Simulation summary

VWMo2 [P4/mmm] by r2SCAN meta-GGA => unscreened Drude plasma frequency ħω_p 7.40 eV, lowest plasmon energy 11.24 eV, LSPR quality factor −ε′/ε″ (λ = 633 nm) 0.07, solar energy absorption of an opaque layer 35 %, light transmittance τv of a 10 nm layer 17 %, energy width ΔE of the hyperbolic window 0.00 eV
Os2Si2Yb [No. 139] by r2SCAN meta-GGA => unscreened Drude plasma frequency ħω_p 3.23 eV, minimum Drude plasma frequency over polarization directions 2.41 eV, lowest plasmon energy 20.90 eV, solar energy absorption of an opaque layer 48 %, light transmittance τv of a 10 nm layer 43 %, energy width ΔE of the hyperbolic window 0.00 eV
YIrP [I41md] by r2SCAN meta-GGA => unscreened Drude plasma frequency ħω_p 3.85 eV, minimum Drude plasma frequency over polarization directions 3.02 eV, lowest plasmon energy 18.45 eV, solar energy absorption of an opaque layer 48 %, light transmittance τv of a 10 nm layer 29 %, energy width ΔE of the hyperbolic window 0.00 eV
BiLa5S4 [No. 139] by r²SCAN+rVV10 => unscreened Drude plasma frequency ħω_p 4.30 eV, minimum Drude plasma frequency over polarization directions 3.94 eV, lowest plasmon energy 11.17 eV, solar energy absorption of an opaque layer 52 %, light transmittance τv of a 10 nm layer 64 %, energy width ΔE of the hyperbolic window 0.00 eV
HfIn5Pd6 [No. 65] by r2SCAN meta-GGA => unscreened Drude plasma frequency ħω_p 4.42 eV, minimum Drude plasma frequency over polarization directions 3.48 eV, lowest plasmon energy 12.38 eV, LSPR quality factor −ε′/ε″ (λ = 633 nm) 0.20, solar energy absorption of an opaque layer 39 %, light transmittance τv of a 10 nm layer 27 %
GaMg3Ni4 [No. 139] by r2SCAN meta-GGA => unscreened Drude plasma frequency ħω_p 5.88 eV, minimum Drude plasma frequency over polarization directions 5.81 eV, lowest plasmon energy 15.02 eV, LSPR quality factor −ε′/ε″ (λ = 633 nm) 0.53, solar energy absorption of an opaque layer 37 %, light transmittance τv of a 10 nm layer 39 %
AsCuPd2 [No. 225] by r2SCAN meta-GGA => unscreened Drude plasma frequency ħω_p 6.00 eV, lowest plasmon energy 12.30 eV, solar energy absorption of an opaque layer 39 %, light transmittance τv of a 10 nm layer 21 %, average interband dielectric loss factor ε″ over the 800–2500 nm band 26
AgPd6Sc5 [No. 71] by r2SCAN meta-GGA => unscreened Drude plasma frequency ħω_p 4.72 eV, minimum Drude plasma frequency over polarization directions 4.51 eV, lowest plasmon energy 10.20 eV, LSPR quality factor −ε′/ε″ (λ = 633 nm) 0.64, solar energy absorption of an opaque layer 38 %, light transmittance τv of a 10 nm layer 51 %
BiGe3Pt4Sr2 [No. 115] by r2SCAN meta-GGA => unscreened Drude plasma frequency ħω_p 4.57 eV, minimum Drude plasma frequency over polarization directions 2.88 eV, lowest plasmon energy 13.38 eV, LSPR quality factor −ε′/ε″ (λ = 633 nm) 0.40, solar energy absorption of an opaque layer 38 %, light transmittance τv of a 10 nm layer 33 %
Au2CaIn [No. 225] by r2SCAN meta-GGA => unscreened Drude plasma frequency ħω_p 6.86 eV, lowest plasmon energy 3.67 eV, above-plasmon transparency window width 0.00 eV, LSPR quality factor −ε′/ε″ (λ = 633 nm) 3.0, solar energy absorption of an opaque layer 17 %, light transmittance τv of a 10 nm layer 40 %
Ge4IrLa2Ru3 [No. 115] by r2SCAN meta-GGA => unscreened Drude plasma frequency ħω_p 3.68 eV, minimum Drude plasma frequency over polarization directions 2.95 eV, lowest plasmon energy 14.61 eV, solar energy absorption of an opaque layer 51 %, light transmittance τv of a 10 nm layer 27 %, energy width ΔE of the hyperbolic window 0.00 eV
VMnRh2 [P4/mmm] by r2SCAN meta-GGA => unscreened Drude plasma frequency ħω_p 5.30 eV, minimum Drude plasma frequency over polarization directions 4.93 eV, lowest plasmon energy 10.99 eV, solar energy absorption of an opaque layer 36 %, light transmittance τv of a 10 nm layer 11 %, energy width ΔE of the hyperbolic window 0.00 eV
Co3SnZr2 [No. 194] by r2SCAN meta-GGA => unscreened Drude plasma frequency ħω_p 1.56 eV, minimum Drude plasma frequency over polarization directions 1.51 eV, lowest plasmon energy 16.97 eV, solar energy absorption of an opaque layer 41 %, light transmittance τv of a 10 nm layer 18 %, energy width ΔE of the hyperbolic window 0.00 eV
CS2V2 [No. 166] by r²SCAN+rVV10 => unscreened Drude plasma frequency ħω_p 3.22 eV, minimum Drude plasma frequency over polarization directions 1.29 eV, lowest plasmon energy 8.28 eV, solar energy absorption of an opaque layer 54 %, light transmittance τv of a 10 nm layer 26 %, energy width ΔE of the hyperbolic window 0.14 eV
Cu2Au8Al [C2/m] by r2SCAN meta-GGA => unscreened Drude plasma frequency ħω_p 7.28 eV, minimum Drude plasma frequency over polarization directions 6.93 eV, LSPR quality factor −ε′/ε″ (λ = 633 nm) 1.8, solar energy absorption of an opaque layer 23 %, light transmittance τv of a 10 nm layer 45 %, energy width ΔE of the hyperbolic window 0.00 eV
Ca2Cu2InPt5 [No. 127] by r2SCAN meta-GGA => unscreened Drude plasma frequency ħω_p 3.72 eV, minimum Drude plasma frequency over polarization directions 3.29 eV, lowest plasmon energy 11.23 eV, LSPR quality factor −ε′/ε″ (λ = 633 nm) 0.22, solar energy absorption of an opaque layer 38 %, light transmittance τv of a 10 nm layer 25 %
Al8Cu3Zn2 [No. 65] by r2SCAN meta-GGA => unscreened Drude plasma frequency ħω_p 5.62 eV, minimum Drude plasma frequency over polarization directions 5.48 eV, lowest plasmon energy 15.38 eV, solar energy absorption of an opaque layer 32 %, light transmittance τv of a 10 nm layer 8 %, energy width ΔE of the hyperbolic window 0.00 eV
Ag4MgZn8 [No. 25] by r2SCAN meta-GGA => unscreened Drude plasma frequency ħω_p 6.97 eV, minimum Drude plasma frequency over polarization directions 5.87 eV, lowest plasmon energy 10.05 eV, LSPR quality factor −ε′/ε″ (λ = 633 nm) 1.0, solar energy absorption of an opaque layer 21 %, light transmittance τv of a 10 nm layer 25 %
PuPb3 [Pm-3m] by r2SCAN meta-GGA => unscreened Drude plasma frequency ħω_p 3.92 eV, lowest plasmon energy 12.56 eV, LSPR quality factor −ε′/ε″ (λ = 633 nm) 0.72, solar energy absorption of an opaque layer 28 %, light transmittance τv of a 10 nm layer 16 %, average interband dielectric loss factor ε″ over the 800–2500 nm band 65
Ga3La3RhSi2 [No. 189] by r2SCAN meta-GGA => unscreened Drude plasma frequency ħω_p 2.61 eV, minimum Drude plasma frequency over polarization directions 2.27 eV, lowest plasmon energy 13.81 eV, solar energy absorption of an opaque layer 46 %, light transmittance τv of a 10 nm layer 17 %, energy width ΔE of the hyperbolic window 0.00 eV
Hg11K3 [No. 71] by r2SCAN meta-GGA => unscreened Drude plasma frequency ħω_p 3.33 eV, minimum Drude plasma frequency over polarization directions 2.89 eV, lowest plasmon energy 6.55 eV, solar energy absorption of an opaque layer 46 %, light transmittance τv of a 10 nm layer 29 %, energy width ΔE of the hyperbolic window 0.00 eV
Ca4ScSe8Y3 [No. 166] by r2SCAN meta-GGA => unscreened Drude plasma frequency ħω_p 4.06 eV, minimum Drude plasma frequency over polarization directions 3.27 eV, lowest plasmon energy 1.95 eV, above-plasmon transparency window width 1.46 eV, solar energy absorption of an opaque layer 57 %, light transmittance τv of a 10 nm layer 87 %
Be2Nb3 [No. 127] by r2SCAN meta-GGA => unscreened Drude plasma frequency ħω_p 4.49 eV, minimum Drude plasma frequency over polarization directions 4.02 eV, lowest plasmon energy 20.35 eV, LSPR quality factor −ε′/ε″ (λ = 633 nm) 0.05, solar energy absorption of an opaque layer 39 %, light transmittance τv of a 10 nm layer 24 %
TiNb3Ir4 [P4/mmm] by r2SCAN meta-GGA => unscreened Drude plasma frequency ħω_p 5.92 eV, minimum Drude plasma frequency over polarization directions 4.68 eV, lowest plasmon energy 13.26 eV, solar energy absorption of an opaque layer 39 %, light transmittance τv of a 10 nm layer 13 %, energy width ΔE of the hyperbolic window 0.00 eV